DFT results

Q: What does r2SCAN+U+rVV10 give for TlCoInCl6 [C2, #5]?
A: The field gradient Vzz (In) is 0.61 ×10²¹ V/m², the field gradient's asymmetry (In) is 0.81, the quadrupole coupling size (In) is 11.4 MHz and the highest NQR line (In) is 1.80 MHz.

Q: What does r2SCAN+rVV10 give for C14H11N2O11Tb [P-1, #2] (remark: 4f levels left out)?
A: The energy above hull is 160 meV/atom and the density is 2.38 g/cm³.

Q: What does r2SCAN give for Mg2Ag5Zn2 [P-6m2, #187]?
A: The absorption of a small sphere in water (400 to 700 nm) is 18 μm²/μm³ and the absorption of a small sphere in water (700 to 1350 nm) is 2.8 μm²/μm³.

Task: estimate the HSE06 result for I-42d AgAlSe2(110) on F-43m AlAs(110) (remark: this method missed its lab check).
Answer: valence offset (film less substrate) -0.52 eV and conduction offset (film less substrate) -0.19 eV

Q: What does PET-OMat-S (machine-learned potential) give for MgZn3SeTe3 [Pmm2]?
A: The volume is 29.0 Å³/atom.

Q: What does PBEsol give for CoAl8 [I4/mmm, #139]?
A: The density of states within about 0.2 eV of the Fermi level is 0.550 states/eV per atom.

Task: estimate the r2SCAN result for DyAg7Al5 [Imm2, #44] (remark: 4f moments left out).
Answer: net moment 0.00 μB/atom

Task: estimate the r2SCAN + SOC result for holes in Zr(PO4)F [C2/c] (remark: The holes are so heavy that they may hop rather than move in bands, which the calculation assumes).
Answer: Seebeck coefficient at 300 K (doping 1e+18 per cm³) 786 μV/K, Seebeck coefficient at 300 K (doping 1e+19 per cm³) 588 μV/K, Seebeck coefficient at 300 K (doping 1e+20 per cm³) 390 μV/K and Seebeck coefficient at 300 K (doping 1e+21 per cm³) 190 μV/K

Q: What does r2SCAN give for a MoNi(001) slab [P4/nmm, #129] (NM calculation)?
A: The work function is 4.25 eV.

Q: What does PBEsol give for Mg3NbO4 [Cmmm]?
A: The volume is 9.8 Å³/atom.

Task: estimate the r2SCAN+rVV10 result for a randomly mixed alloy of PbTeS (88.6% S) [Fm-3m, #225].
Answer: volume 27.1 Å³/atom

Q: What does r2SCAN give for GdAl3 [R-3m, #166]?
A: The states at the Fermi level per eV per atom of its element (Gd 5d) is 0.43, the states at the Fermi level per eV per atom of its element (Gd 4f) is 0.040 and the states at the Fermi level per eV per atom of its element (Al 3p) is 0.21.

Q: What does PBEsol give for Sr2CdPBi [P21/m, #11]?
A: The shear modulus (Hill average) is 16.32 GPa, the Young's modulus (Hill average) is 41.00 GPa, the Poisson's ratio (Hill average) is 0.256, the longitudinal speed of sound in a polycrystal is 3.007 km/s, the transverse speed of sound in a polycrystal is 1.721 km/s and the elastic Debye temperature is 179.7 K.

Q: What does r2SCAN give for Tl2ZnSnSe4 [I-42m, #121]?
A: The lowest optical phonon at the zone centre (negative if imaginary) is 11.77 cm⁻¹.

Q: What does r2SCAN give for ordered Ba0.625Sr0.375 [Cmmm, #65]?
A: The cohesive energy is 1.94 eV/atom and the density is 3.22 g/cm³.

Q: What does r2SCAN+U give for KMn3FeO8 [Cm]?
A: The energy above hull is 0.0 meV/atom and the density is 4.60 g/cm³.